DFT results

According to r²SCAN, Mg3Ni2IrIn3 in P-62m has a ⟨V_Bader⟩(Mg) of 5.7 Å3, a ⟨V_Bader⟩(Ni) of 19.0 Å3, a ⟨V_Bader⟩(Ir) of 29.9 Å3 and a ⟨V_Bader⟩(In) of 22.7 Å3.
At the r²SCAN level, InHg6Na in Cmmm, No. 65 shows a main component Vzz of the EFG tensor at Na of -0.10 ×10²¹ V/m², an EFG asymmetry parameter η at the Na site of 0.04, a magnitude of e²qQ/h at the Na site of 0.262 MHz, a highest nuclear quadrupole resonance frequency of sodium of 0.131 MHz, a main component Vzz of the EFG tensor at In of -2.11 ×10²¹ V/m² and an EFG asymmetry parameter η at the In site of 0.91.
At the HSE06 level, Cu2ZnSnS4 in Pmn21 shows a calculated bandgap energy of 1.3 eV.
According to r²SCAN, ScMnY2S6 in P21/c, No. 14 (at T = 600 K) has a lattice thermal conductivity (κl) along [100] of 1.0 W/(m K), a b-axis lattice thermal conductivity of 1.2 W/(m K) and a κ_lat (c axis) of 1.1 W/(m K).